First-principles data

hexagonal PCl$_3$ (P6$_3$, no. 173)
functional: PBEsol+D3(BJ)
lowest ω$_{opt}$(Γ) (< 0 if imaginary): 57.43 cm-1

tetragonal MgNiF$_4$ (I4$_1$md, no. 109)
functional: r²SCAN+U
root mean square atomic displacement (Mg, ∥ c, 298 K): 0.072 Å
root-mean-square displacement of magnesium perpendicular to the c axis at 298 K: 0.080 Å
root mean square atomic displacement (Ni, ∥ c, 298 K): 0.067 Å
root-mean-square displacement of nickel perpendicular to the c axis at 298 K: 0.073 Å
root mean square atomic displacement (F, ∥ c, 298 K): 0.083 Å
root-mean-square displacement of fluorine perpendicular to the c axis at 298 K: 0.098 Å

monoclinic SnPtSSe$_3$ (Cm, no. 8), 2D sheet, 2 layers
functional: vdW-DF2
remark: doubtful
surface ionisation energy: 6.19 eV

Ti4AuAsO2 (P-6m2)
functional: HSE06 hybrid DFT
calculated energy gap: 0.00 eV

Ta2NiAl3 (R-3m)
functional: r2SCAN meta-GGA
modulus of elasticity in shear: 133 GPa
Young's modulus: 321 GPa

tetragonal InGaSbN (P4/nmm, no. 129)
functional: HISS
remark: without LO-TO splitting
maximum zone-center phonon frequency (no LO-TO splitting): 600 cm-1

hexagonal BaRh$_3$Zn$_2$ (P6/mmm, no. 191), -1.2% biaxial strain in the (0001) plane
functional: r2SCAN meta-GGA
atomic volume: 17.8 Å3/atom

monoclinic BaCeBr$_6$ (Cc, no. 9)
functional: r²SCAN+rVV10 shifted to the HSE06 gap
refractive index at 589 nm at 34° to the c axis: 2.06
n (λ = 589 nm, E at 23° to a): 2.09
b-axis refractive index at 589 nm: 2.12